First-principles data

| Compound | Space group | Method | Result |
|---|---|---|---|
| Y2CoSn3 | Cm | r2SCAN+rVV10 | unit cell volume (Z = 2) 274.2 Å³; volume per atom 22.85 Å³ |
| KCuSi2 | P4/mmm | HSE06 | volume of the conventional unit cell 166.4 Å³; number of formula units Z 1 |
| Zr2VCN2 | P-3m1 | SevenNet-0 (machine-learned potential) | unit cell volume (6 atoms) 68.63 Å³ |
| VHfSSe3 | P3m1 | PBE+D3(BJ) | cell volume (6 atoms) 125.9 Å³ |
| Bi2As3P3S12 | Pm | PET-MAD-S 1.6+D3(BJ) (machine-learned potential) | unit cell volume 448.1 Å³; number of formula units Z 1 |
| AlP | R-3m | PBE+D3(BJ) | unit cell volume (hexagonal axes, Z = 6) 250.0 Å³ |
| PdCoO2 delafossite | - | SevenNet-0 (machine-learned potential) | conventional cell volume (hexagonal axes, 12 atoms) 142.6 Å³ |
| L10 MnRh | P4/mmm | PBEsol | unit cell volume (Z = 1) 25.38 Å³ |
| Rb2KAuO | P4/mmm | PBEsol | cell volume V (Z = 1) 155.1 Å³; volume per atom 31.03 Å³ |
| ScHfO2 | P63/mmc | r2SCAN | unit cell volume (Z = 2) 91.05 Å³ |
| HfPt2Cu | I4/mmm | PET-OMAD-S (machine-learned potential) | unit cell volume (Z = 2) 121.5 Å³ |
| CdMgZn2S4 | P-42m | PBE | unit cell volume (8 atoms) 178.2 Å³ |
| Sc3In4Si2 | P-62m | r2SCAN+SOC | unit cell volume (Z = 1) 189.7 Å³; volume per atom 21.08 Å³ |
| Zr4VC5 | R-3m | PET-MAD-S 1.6 (machine-learned potential) | unit-cell volume (hexagonal axes) 367.8 Å³; number of atoms in the cell 30; volume per atom 12.26 Å³ |
| La8P8Se7S | Pm | r2SCAN | unit-cell volume (24 atoms) 597.3 Å³ |
| Mg2CrF6 | P42/mnm | r2SCAN+U | cell volume V 205.6 Å³; number of formula units Z 2 |